Simulation summary

tetragonal MgMnNi2C [P4/mmm, No. 123]
functional: DFT-PBEsol
remark: not the ground state
cell volume V (Z = 1): 54.53 Å³